Formula	Space group	Theory	avg. mh* [m₀]
monoclinic Na3BiMg2O6	C2/m	r²SCAN+rVV10, averaged at 300 K	4.79
β-zirconium molybdate	-	r²SCAN+rVV10, averaged at 300 K	3.48